Computed values

compound, space group, case, theory, remark, result
MgGeO3(110) on a Bi2O2Se(103) substrate, -, -, r2SCAN+rVV10, -, work per unit area to separate the interface into two free surfaces 0.882 J m-2; smallest cross-interface atomic separation 1.99 Å; interface dipole 0.157 eV
Ru2PtCuAl2, P4/mmm, "(110) surface, 4.3 Å film", vdW-DF-cx, doubtful: it includes the strain energy of another functional's geometry, specific surface energy 2.21 J m-2
Ba2MgS3, Pnma, holes, HSE06 + SOC, -, Seebeck coefficient at 900 K and a carrier concentration of 1e+18 cm⁻³ 718 uV/K; Seebeck coefficient at 900 K and a carrier concentration of 1e+19 cm⁻³ 519 uV/K; Seebeck coefficient at 900 K and a carrier concentration of 1e+20 cm⁻³ 324 uV/K; Seebeck coefficient at 900 K and a carrier concentration of 1e+21 cm⁻³ 148 uV/K
monoclinic IrKF5, C2/c, -, DFT-r2SCAN, -, main component Vzz of the EFG tensor at K -0.22 ×10²¹ V/m²; EFG asymmetry parameter η at the K site 0.89; modulus of the potassium nuclear quadrupole coupling e²Qq/h 0.323 MHz; highest ν_NQR(K) 0.182 MHz